{"compound": "BaTa3Se6", "space_group": "P63/mcm", "method": "r2SCAN+rVV10", "abs. cross section per particle volume (small sphere in water, 400–700 nm) [μm²/μm³]": 7.9, "abs. cross section per particle volume (small sphere in water, 700–1350 nm) [μm²/μm³]": 0.47}
{"compound": "Ti₃AlC₂ (titanium aluminium carbide 312)", "space_group": "P6₃/mmc", "method": "r2SCAN", "abs. cross section per particle volume (small sphere in water, 400–700 nm) [μm²/μm³]": 12, "abs. cross section per particle volume (small sphere in water, 700–1350 nm) [μm²/μm³]": 6.1}
{"compound": "YSc₂Au₆", "space_group": "C2/m", "method": "r2SCAN", "abs. cross section per particle volume (small sphere in water, 400–700 nm) [μm²/μm³]": 16, "abs. cross section per particle volume (small sphere in water, 700–1350 nm) [μm²/μm³]": 6.7}
{"compound": "Ru₂HfIn", "space_group": "P4/mmm", "method": "r2SCAN", "abs. cross section per particle volume (small sphere in water, 400–700 nm) [μm²/μm³]": 9.0, "abs. cross section per particle volume (small sphere in water, 700–1350 nm) [μm²/μm³]": 7.9}
{"compound": "Y₈Ge₃AsTe₃", "space_group": "R3̄m", "method": "r2SCAN+rVV10", "abs. cross section per particle volume (small sphere in water, 400–700 nm) [μm²/μm³]": 15, "abs. cross section per particle volume (small sphere in water, 700–1350 nm) [μm²/μm³]": 5.9}
{"compound": "Ti₂BC", "space_group": "Cmcm", "method": "r2SCAN", "abs. cross section per particle volume (small sphere in water, 400–700 nm) [μm²/μm³]": 12, "abs. cross section per particle volume (small sphere in water, 700–1350 nm) [μm²/μm³]": 5.4}
{"compound": "BiScSbO₆", "space_group": "P3̄1c", "method": "r2SCAN", "abs. cross section per particle volume (small sphere in water, 400–700 nm) [μm²/μm³]": 12, "abs. cross section per particle volume (small sphere in water, 700–1350 nm) [μm²/μm³]": 6.1}
{"compound": "Ti₆IrGa", "space_group": "Pm3̄", "method": "r2SCAN", "abs. cross section per particle volume (small sphere in water, 400–700 nm) [μm²/μm³]": 15, "abs. cross section per particle volume (small sphere in water, 700–1350 nm) [μm²/μm³]": 3.7}
{"compound": "Eu3Ga4Ge6", "space_group": "C2/m", "method": "r2SCAN", "abs. cross section per particle volume (small sphere in water, 400–700 nm) [μm²/μm³]": 7.9, "abs. cross section per particle volume (small sphere in water, 700–1350 nm) [μm²/μm³]": 3.5}
{"compound": "SrZnGe", "space_group": "P6̄m2", "method": "r2SCAN", "abs. cross section per particle volume (small sphere in water, 400–700 nm) [μm²/μm³]": 14, "abs. cross section per particle volume (small sphere in water, 700–1350 nm) [μm²/μm³]": 3.3}
{"compound": "Co₂IrSb₆", "space_group": "P3̄1m", "method": "r2SCAN", "abs. cross section per particle volume (small sphere in water, 400–700 nm) [μm²/μm³]": 8.0, "abs. cross section per particle volume (small sphere in water, 700–1350 nm) [μm²/μm³]": 5.0}
{"compound": "Y₂Pt₄Ge₃Sb", "space_group": "P4̄m2", "method": "r2SCAN", "abs. cross section per particle volume (small sphere in water, 400–700 nm) [μm²/μm³]": 18, "abs. cross section per particle volume (small sphere in water, 700–1350 nm) [μm²/μm³]": 7.0}
{"compound": "BaAlAs2", "space_group": "Immm", "method": "r2SCAN+rVV10", "abs. cross section per particle volume (small sphere in water, 400–700 nm) [μm²/μm³]": 14, "abs. cross section per particle volume (small sphere in water, 700–1350 nm) [μm²/μm³]": 7.1}
{"compound": "LaPtGa₂", "space_group": "Cmcm", "method": "r2SCAN", "abs. cross section per particle volume (small sphere in water, 400–700 nm) [μm²/μm³]": 18, "abs. cross section per particle volume (small sphere in water, 700–1350 nm) [μm²/μm³]": 6.4}
{"compound": "LaHfTiIr₂", "space_group": "I4̄m2", "method": "r2SCAN", "abs. cross section per particle volume (small sphere in water, 400–700 nm) [μm²/μm³]": 14, "abs. cross section per particle volume (small sphere in water, 700–1350 nm) [μm²/μm³]": 5.5}
{"compound": "TiNb₂Au", "space_group": "P4/mmm", "method": "r2SCAN", "abs. cross section per particle volume (small sphere in water, 400–700 nm) [μm²/μm³]": 13, "abs. cross section per particle volume (small sphere in water, 700–1350 nm) [μm²/μm³]": 3.7}
{"compound": "Ba2FeRhO6", "space_group": "Fm-3m", "method": "r2SCAN+U", "abs. cross section per particle volume (small sphere in water, 400–700 nm) [μm²/μm³]": 10, "abs. cross section per particle volume (small sphere in water, 700–1350 nm) [μm²/μm³]": 5.5}
{"compound": "BaPt₅Au₇", "space_group": "Imm2", "method": "r2SCAN", "abs. cross section per particle volume (small sphere in water, 400–700 nm) [μm²/μm³]": 19, "abs. cross section per particle volume (small sphere in water, 700–1350 nm) [μm²/μm³]": 5.2}
{"compound": "UIn₃", "space_group": "Pm3̄m", "method": "r2SCAN", "abs. cross section per particle volume (small sphere in water, 400–700 nm) [μm²/μm³]": 14, "abs. cross section per particle volume (small sphere in water, 700–1350 nm) [μm²/μm³]": 3.7}
{"compound": "Ca₂PdZn₃Ga₄", "space_group": "P4̄m2", "method": "r2SCAN", "abs. cross section per particle volume (small sphere in water, 400–700 nm) [μm²/μm³]": 21, "abs. cross section per particle volume (small sphere in water, 700–1350 nm) [μm²/μm³]": 4.4}
{"compound": "Ti₂V₂Al₃", "space_group": "Cmmm", "method": "r2SCAN", "abs. cross section per particle volume (small sphere in water, 400–700 nm) [μm²/μm³]": 14, "abs. cross section per particle volume (small sphere in water, 700–1350 nm) [μm²/μm³]": 4.7}
{"compound": "Sr₂Cu₉Al", "space_group": "Cmmm", "method": "r2SCAN", "abs. cross section per particle volume (small sphere in water, 400–700 nm) [μm²/μm³]": 30, "abs. cross section per particle volume (small sphere in water, 700–1350 nm) [μm²/μm³]": 3.3}
{"compound": "Mg₃RhGa₃", "space_group": "C2/m", "method": "r2SCAN", "abs. cross section per particle volume (small sphere in water, 400–700 nm) [μm²/μm³]": 14, "abs. cross section per particle volume (small sphere in water, 700–1350 nm) [μm²/μm³]": 3.7}
{"compound": "LaIr5Si2", "space_group": "Immm", "method": "r2SCAN", "abs. cross section per particle volume (small sphere in water, 400–700 nm) [μm²/μm³]": 15, "abs. cross section per particle volume (small sphere in water, 700–1350 nm) [μm²/μm³]": 5.0}
{"compound": "RuBe2", "space_group": "P63/mmc", "method": "r2SCAN", "abs. cross section per particle volume (small sphere in water, 400–700 nm) [μm²/μm³]": 12, "abs. cross section per particle volume (small sphere in water, 700–1350 nm) [μm²/μm³]": 3.6}
{"compound": "Bi₂Ta₃S₆", "space_group": "P6₃/mcm", "method": "r2SCAN", "abs. cross section per particle volume (small sphere in water, 400–700 nm) [μm²/μm³]": 11, "abs. cross section per particle volume (small sphere in water, 700–1350 nm) [μm²/μm³]": 4.9}
{"compound": "CaRhPtAl₅", "space_group": "Imm2", "method": "r2SCAN", "abs. cross section per particle volume (small sphere in water, 400–700 nm) [μm²/μm³]": 19, "abs. cross section per particle volume (small sphere in water, 700–1350 nm) [μm²/μm³]": 5.0}
{"compound": "CoPtS₄", "space_group": "P2/m", "method": "r2SCAN+rVV10", "abs. cross section per particle volume (small sphere in water, 400–700 nm) [μm²/μm³]": 11, "abs. cross section per particle volume (small sphere in water, 700–1350 nm) [μm²/μm³]": 6.4}
{"compound": "BaIr2Ga2", "space_group": "Fddd", "method": "r2SCAN", "abs. cross section per particle volume (small sphere in water, 400–700 nm) [μm²/μm³]": 16, "abs. cross section per particle volume (small sphere in water, 700–1350 nm) [μm²/μm³]": 5.4}
{"compound": "SrZn₂Ga₅", "space_group": "Immm", "method": "r2SCAN", "abs. cross section per particle volume (small sphere in water, 400–700 nm) [μm²/μm³]": 8.1, "abs. cross section per particle volume (small sphere in water, 700–1350 nm) [μm²/μm³]": 2.0}
{"compound": "Rh₂AgGa₂", "space_group": "P4/mbm", "method": "r2SCAN", "abs. cross section per particle volume (small sphere in water, 400–700 nm) [μm²/μm³]": 24, "abs. cross section per particle volume (small sphere in water, 700–1350 nm) [μm²/μm³]": 5.8}
{"compound": "PdPtAu", "space_group": "C2/m", "method": "r2SCAN", "abs. cross section per particle volume (small sphere in water, 400–700 nm) [μm²/μm³]": 17, "abs. cross section per particle volume (small sphere in water, 700–1350 nm) [μm²/μm³]": 2.8}